{"compound": "BaZn3ScGaO7", "space_group": "P63mc", "method": "r2SCAN meta-GGA", "refractive index n_⊥ for polarisation normal to c": 1.985, "refractive index n_c (E ∥ c)": 1.980}
{"compound": "As1 In3 S3", "space_group": "Cm, No. 8", "method": "r2SCAN meta-GGA", "RI for light linearly polarised in the direction θ = 23° (from z), φ = 0° (from x)": 2.503, "RI for light linearly polarised in the direction θ = 67° (from z), φ = 180° (from x)": 2.576, "refractive index n_b (E ∥ b)": 2.650}